Calculated properties

CoSi2 (cobalt silicide) in I4/mcm | HSE06 | lowest zone-centre optic mode frequency (negative when imaginary) 199.7 cm⁻¹
KRhF6 (potassium rhodium fluoride) in R-3 | PBEsol | lowest zone-centre optic mode frequency (negative when imaginary) 45.09 cm⁻¹